Computed values

Nb3Mo2Rh (space group P4/mmm)
functional: r²SCAN
states at the Fermi level per eV per atom of its element (Nb 4d): 0.43
states at the Fermi level per eV per atom of its element (Mo 4d): 0.56
states at the Fermi level per eV per atom of its element (Rh 4d): 0.51

Pt2Cu3 (space group R-3m)
functional: r²SCAN
states at the Fermi level per eV per atom of its element (Pt 5d): 0.49
states at the Fermi level per eV per atom of its element (Cu 3d): 0.11

Co6 Ga5 Zn1 (space group Cmmm, no. 65)
functional: r²SCAN
states at the Fermi level per eV per atom of its element (Co 3d): 0.39
states at the Fermi level per eV per atom of its element (Zn 3d): 0.014
states at the Fermi level per eV per atom of its element (Ga 4s): 0.007
states at the Fermi level per eV per atom of its element (Ga 4p): 0.088

Ag4 Mg1 Sn3 Sr2 (space group P-4m2, no. 115)
functional: r²SCAN
states at the Fermi level per eV per atom of its element (Sr 4d): 0.60
states at the Fermi level per eV per atom of its element (Ag 4d): 0.068
states at the Fermi level per eV per atom of its element (Sn 5s): 0.032
states at the Fermi level per eV per atom of its element (Sn 5p): 0.63

Cr1 Ga2 Ir1 Rh4 (space group P4/mmm, no. 123)
functional: r²SCAN
states at the Fermi level per eV per atom of its element (Cr 3d): 0.41
states at the Fermi level per eV per atom of its element (Rh 4d): 0.50
states at the Fermi level per eV per atom of its element (Ir 5d): 0.93
states at the Fermi level per eV per atom of its element (Ga 4s): 0.050
states at the Fermi level per eV per atom of its element (Ga 4p): 0.19

Ga3 Sc5 (space group P63/mcm, no. 193)
functional: r²SCAN
states at the Fermi level per eV per atom of its element (Sc 3d): 1.21
states at the Fermi level per eV per atom of its element (Ga 4s): 0.011
states at the Fermi level per eV per atom of its element (Ga 4p): 0.65

P1 Se3 Ti3 (space group I4132, no. 214)
functional: r²SCAN
states at the Fermi level per eV per atom of its element (Ti 3d): 0.49
states at the Fermi level per eV per atom of its element (P 3p): 0.015
states at the Fermi level per eV per atom of its element (Se 4p): 0.10

Cl10 Li1 Nb2 O1 Po4 (space group P1, no. 1)
functional: r2SCAN+rVV10
states at the Fermi level per eV per atom of its element (Nb 4d): 1.25
states at the Fermi level per eV per atom of its element (Po 6p): 0.59
states at the Fermi level per eV per atom of its element (O 2p): 0.013
states at the Fermi level per eV per atom of its element (Cl 3p): 0.094

Al3 Nb1 Zr4 (space group C2/m, no. 12)
functional: r²SCAN
states at the Fermi level per eV per atom of its element (Zr 4d): 0.92
states at the Fermi level per eV per atom of its element (Nb 4d): 1.30
states at the Fermi level per eV per atom of its element (Al 3p): 0.24

B6 Re1 Tb2 (space group Pbam, no. 55)
functional: r²SCAN
states at the Fermi level per eV per atom of its element (Tb 5d): 0.15
states at the Fermi level per eV per atom of its element (Re 5d): 0.77
states at the Fermi level per eV per atom of its element (B 2p): 0.083

Ba4Sc3O10 (space group I4/mmm)
functional: r²SCAN
states at the Fermi level per eV per atom of its element (Ba 5d): 0.065
states at the Fermi level per eV per atom of its element (Sc 3d): 0.043
states at the Fermi level per eV per atom of its element (O 2p): 1.02

delafossite palladium cobaltate (space group R-3m, no. 166)
functional: r2SCAN+U
states at the Fermi level per eV per atom of its element (Co 3d): 0.023
states at the Fermi level per eV per atom of its element (Pd 4d): 0.31
states at the Fermi level per eV per atom of its element (O 2p): 0.030

Nb14RhPt (space group Cmmm)
functional: r²SCAN
states at the Fermi level per eV per atom of its element (Nb 4d): 0.76
states at the Fermi level per eV per atom of its element (Rh 4d): 0.39
states at the Fermi level per eV per atom of its element (Pt 5d): 0.27

LaMg5Cu2 (space group Immm)
functional: r²SCAN
states at the Fermi level per eV per atom of its element (La 5d): 1.56
states at the Fermi level per eV per atom of its element (La 4f): 0.11
states at the Fermi level per eV per atom of its element (Cu 3d): 0.077

As4 Ba2 Pd3 Sc1 (space group P-4m2, no. 115)
functional: r²SCAN
states at the Fermi level per eV per atom of its element (Ba 5d): 0.16
states at the Fermi level per eV per atom of its element (Sc 3d): 0.43
states at the Fermi level per eV per atom of its element (Pd 4d): 0.33
states at the Fermi level per eV per atom of its element (As 4s): 0.018
states at the Fermi level per eV per atom of its element (As 4p): 0.34

protactinium diantimonide (space group P4/nmm, no. 129)
functional: r2SCAN+rVV10
states at the Fermi level per eV per atom of its element (Pa 6d): 0.27
states at the Fermi level per eV per atom of its element (Pa 5f): 1.73
states at the Fermi level per eV per atom of its element (Sb 5s): 0.011
states at the Fermi level per eV per atom of its element (Sb 5p): 0.14

La2 N1 Sb1 (space group P4/nmm, no. 129)
functional: r2SCAN+rVV10
states at the Fermi level per eV per atom of its element (La 5d): 0.029
states at the Fermi level per eV per atom of its element (La 4f): 0.010
states at the Fermi level per eV per atom of its element (Sb 5s): 0.00
states at the Fermi level per eV per atom of its element (Sb 5p): 0.080
states at the Fermi level per eV per atom of its element (N 2p): 0.036

Ca2AgAl (space group P21/m)
functional: r²SCAN
states at the Fermi level per eV per atom of its element (Ca 3d): 0.46
states at the Fermi level per eV per atom of its element (Ag 4d): 0.048
states at the Fermi level per eV per atom of its element (Al 3p): 0.97

Pd8Bi2As (space group P4/mmm)
functional: r²SCAN
states at the Fermi level per eV per atom of its element (Pd 4d): 0.48
states at the Fermi level per eV per atom of its element (Bi 6s): 0.065
states at the Fermi level per eV per atom of its element (Bi 6p): 0.71
states at the Fermi level per eV per atom of its element (As 4s): 0.11
states at the Fermi level per eV per atom of its element (As 4p): 0.49

Al2 In1 La8 (space group Immm, no. 71)
functional: r²SCAN
states at the Fermi level per eV per atom of its element (La 5d): 1.01
states at the Fermi level per eV per atom of its element (La 4f): 0.12
states at the Fermi level per eV per atom of its element (In 5s): 0.027
states at the Fermi level per eV per atom of its element (In 5p): 0.47
states at the Fermi level per eV per atom of its element (Al 3p): 0.37

BaPb3 (space group R-3m)
functional: r²SCAN
states at the Fermi level per eV per atom of its element (Ba 5d): 0.42
states at the Fermi level per eV per atom of its element (Pb 6s): 0.045
states at the Fermi level per eV per atom of its element (Pb 6p): 0.45

Fe3 Ir1 Ti2 (space group P63/mmc, no. 194)
functional: r²SCAN
states at the Fermi level per eV per atom of its element (Ti 3d): 1.07
states at the Fermi level per eV per atom of its element (Fe 3d): 0.69
states at the Fermi level per eV per atom of its element (Ir 5d): 0.63

Pd4In3Al (space group R3)
functional: r²SCAN
states at the Fermi level per eV per atom of its element (Pd 4d): 0.17
states at the Fermi level per eV per atom of its element (In 5s): 0.085
states at the Fermi level per eV per atom of its element (In 5p): 0.30
states at the Fermi level per eV per atom of its element (Al 3p): 0.31

Mo1 Nb6 Ta1 (space group Cmmm, no. 65)
functional: r²SCAN
states at the Fermi level per eV per atom of its element (Ta 5d): 1.15
states at the Fermi level per eV per atom of its element (Nb 4d): 1.03
states at the Fermi level per eV per atom of its element (Mo 4d): 0.70